Computed values

| Formula | Space group | Case | Theory | Remark | Result |
|---|---|---|---|---|---|
| Cs$_{5}$Rb$_{3}$Cl$_{8}$ | R$\bar{3}$m, no. 166 | - | r2SCAN+rVV10 | - | avg. Bader vol. (Cs) 39.5 Å3; avg. Bader vol. (Rb) 29.6 Å3; avg. Bader vol. (Cl) 39.8 Å3 |
| In2Ga2AlAs5 | I-4m2 | on the lattice of In2Ga2AlSb5 | DFT-PBEsol | without LO-TO splitting | highest optical phonon frequency at Γ 284 cm-1 |
| Mn$_{2}$RuC$_{6}$N$_{6}$ | P$\bar{3}$1m, no. 162 | - | DFT-PBEsol | - | atomic volume 14 Å^3/atom |
| InTiVBr6 | C2 | - | r2SCAN+U+rVV10 | - | electron m* at 21° relative to the a–b plane normal 4.8 m_e; m$_{e}$* at 21° from a 7.6 m_e; electron effective mass along b 16 m_e |
| BaIn$_{2}$TiF$_{8}$ | P2/m, no. 10 | - | r2SCAN+U | - | CBM effective mass 3.80 m_e |
| P$_{3}$N$_{3}$Cl$_{3}$F$_{3}$ | Cmc2$_{1}$, no. 36 | - | DFT-HSE06 | - | calculated VBM–CBM gap 6.9 eV |
| Sr23AgW7TcO48 | P-1 | - | r2SCANh | - | atomic volume 15 Å^3/atom |
| CaMn4Ga8 | I4/mmm | - | DFT-r2SCAN | - | maximum integrated spin magnetization within an atomic sphere 3.34 μB; stabilization energy of the best altermagnetic state over the best competing magnetic state -31 meV per magnetic atom |
| FeAl3 | P42/mnm | Fe vacancy | r2SCAN with HSE06 band edges | - | number of unpaired electrons in the 0 charge state 0.00; number of unpaired electrons in the -1 charge state 1 |
| Mo$_{2}$Se$_{3}$S | P3m1, no. 156 | Se$_{S}$, Δμ at the growth limit of lowest defect ΔH$_{f}$ | r2SCAN+rVV10 with HSE06 band edges | - | defect formation energy of the 0 charge state for E$_{F}$ at the valence band edge -0.07 eV |
| Zn$_{3}$TeSe$_{2}$ | Cc, no. 9 | Bi$_{Te}$ | the study of a defect (r2SCAN+rVV10, along one configuration coordinate) | - | defect luminescence FWHM at 300 K 0.30 eV; total Huang-Rhys (HR) factor of the defect centre 14.5 |
| CePu$_{2}$N$_{4}$ | Fd$\bar{3}$m, no. 227 | - | DFT-HSE06 | - | calculated minimum direct energy gap 1.04 eV |